Ge1 Pt9 Sc2 in P4/mmm
functional: DFT-r2SCAN
ρλ figure of merit along the worst transport axis: 19.1 ×10⁻¹⁶ Ω m²

Cu2 Ga4 La3 in C2/m
functional: DFT-r2SCAN
ρλ figure of merit along the worst transport axis: 44.5 ×10⁻¹⁶ Ω m²

Ge2 P1 Sc6 Te3 in C2/m
functional: DFT-r2SCAN
ρλ figure of merit along the worst transport axis: 41.9 ×10⁻¹⁶ Ω m²

YSc2HfN4 in P2/m
functional: DFT-r2SCAN
ρλ figure of merit along the worst transport axis: 18.5 ×10⁻¹⁶ Ω m²